r2SCAN with HSE06 band edges run on wurtzite gallium mononitride in P6₃mc, point defect Sr_{Ga} (remark: further charges may be stable) finished: zero-phonon line energy E_ZPL for capture of an electron by the defect with charge 0 = 2.28 eV, Franck-Condon shift d_FC for capture of an electron by a center of charge 0 = 0.52 eV, avg. phonon energy (e⁻ capture at q = 0) = 55 meV, lower bound to the Huang-Rhys S factor for electron capture at a centre in charge state 0 = 9.4, classical NMP barrier (e⁻ capture, initial charge state 0) = 1.51 eV, emission peak energy for radiative electron capture in charge state 0 = 1.76 eV
r²SCAN run on Rb2BeF4 in Pnma, (100) surface, ending in Rb over F finished: occupied surface-state level above the bulk VBM = 0.40 eV, tensile surface stress τ averaged over in-plane directions = 0.2 N/m
r²SCAN run on Sr2Al2GeO7 in P21, at 300 K finished: 50% quantile of the κ_L-weighted phonon frequency distribution for a 100 nm grain size = 63 cm^-1, 90% quantile of the κ_L-weighted phonon frequency distribution for a 100 nm grain size = 311 cm^-1
HSE run on alpha-Al2O3 in R-3c, La on Al's site finished: PL FWHM (300 K, electron capture, initial charge +1) = 0.90 eV